| Crystal | Space group | Theory | Result |
|---|---|---|---|
| Sn2CGe | Cm | PET-MAD-S 1.6 (machine-learned potential) | cell volume V (Z = 4) 345.5 Å³ |
| tetragonal Mo<sub>5</sub>W<sub>4</sub>Al | P4/mmm | rMS-RPBEl | cell volume V (10 atoms) 156.2 Å³ |
| monoclinic CuAuF<sub>5</sub> | C2/c | DFT (PBE) | cell volume V 431.2 Å³; number of atoms in the cell 28 |
| cubic Zr<sub>2</sub>CoRu | Fm-3m | DFT (r2SCAN) | cell volume V (16 atoms) 272.3 Å³; volume per atom 17.02 Å³ |